Crystal & Symmetry & Method & Result \\
\hline
IrCu11 & C2/m & PET-OMat-S (machine-learned potential) & volume of the unit cell (Z = 2) 290.6 Å³; volume per atom 12.11 Å³ \\
CsCl-type potassium bromide & - & optB88-vdW & unit cell volume 61.88 Å³; number of atoms in the cell 2; volume per atom 30.94 Å³ \\
silicon pyrophosphate & P6$_3$/m, No. 176 & r²SCAN & cell volume V 231.3 Å³; number of formula units Z 2; volume per atom 11.57 Å³ \\
rock salt silver(I) bromide & - & MACE-MPA-0+D3(BJ) (machine-learned potential) & cell volume V 189.8 Å³; number of atoms in the cell 8; volume per atom 23.72 Å³ \\
Pb5MgSe3Te3 & P3m1 & r²SCAN & volume of the unit cell 366.5 Å³; number of atoms in the cell 12; volume per atom 30.54 Å³ \\
NdFeO3 & Pnma & r²SCAN & unit cell volume 237.4 Å³; number of atoms in the cell 20; volume per atom 11.87 Å³ \\
ScAsSe & I4/mmm & HSE12s & unit cell volume 233.5 Å³; number of atoms in the cell 12; volume per atom 19.46 Å³ \\
La$_2$YAs$_3$ & P$\bar{3}$m1, No. 164 & r2SCAN+rVV10 & unit-cell volume (6 atoms) 166.4 Å³ \\
PrSbO$_4$ & P2$_1$/c, No. 14 & r2SCAN+rVV10 & unit cell volume 322.1 Å³; number of atoms in the cell 24; volume per atom 13.42 Å³ \\
Tl$_2$BaTe$_2$ & R$\bar{3}$m, No. 166 & r2SCAN+rVV10 & unit cell volume (hexagonal axes) 572.6 Å³; number of atoms in the cell 15 \\
Co$_2$Ta$_9$S$_6$ & P$\bar{6}$2m, No. 189 & r2SCAN+rVV10 & conventional cell volume 299.7 Å³; number of atoms in the cell 17 \\
Tl$_2$Hg$_5$Te$_8$ & I$\bar{4}$m2, No. 119 & r2SCAN+rVV10 & unit-cell volume (Z = 2) 1058 Å³ \\
CuPd2F6 & C2/c & r2SCAN+rVV10 & cell volume V (36 atoms) 483.1 Å³ \\
Mg$_2$ZnCd$_2$S$_2$Te$_3$ & Cm, No. 8 & GGA-PBEsol & unit-cell volume (20 atoms) 561.5 Å³ \\
SnMoS4 & P-6m2 & PET-MAD-S 1.6+D3(BJ) (machine-learned potential) & cell volume V 120.5 Å³; number of formula units Z 1 \\
Ti2Ni2GeSi & P4mm & r²SCAN & unit-cell volume 81.40 Å³; number of atoms in the cell 6 \\
SrAu$_9$Zn$_3$ & C2/m, No. 12 & r²SCAN & conventional cell volume (26 atoms) 472.4 Å³ \\
Ag$_2$MgSiSe$_3$S & Cm, No. 8 & r²SCAN & unit cell volume 387.7 Å³; number of atoms in the cell 16 \\
Ba$_4$Au$_4$BiSb$_3$ & P$\bar{4}$3m, No. 215 & HSE & volume of the unit cell 389.1 Å³; number of atoms in the cell 12 \\
Pb2Cd4Se3Te3 & Cm & PET-OMat-S (machine-learned potential) & unit cell volume 848.9 Å³; number of atoms in the cell 24; volume per atom 35.37 Å³ \\
C$_{13}$H$_{17}$Cl$_2$NO & P2$_1$, No. 4 & r2SCAN+rVV10 & cell volume 636.5 Å³; number of formula units Z 2 \\
Mg$_2$Ni$_3$Si Laves phase & - & r2SCAN+rVV10 & unit-cell volume (hexagonal axes, Z = 3) 231.0 Å³ \\
AuYTe$_2$ & R3m, No. 160 & LDA & unit cell volume (hexagonal axes) 372.0 Å³; number of formula units Z 3; volume per atom 31.00 Å³ \\
BaPdIn & C2/m, No. 12 & GGA-PBEsol & unit cell volume 334.0 Å³; number of atoms in the cell 12; volume per atom 27.83 Å³ \\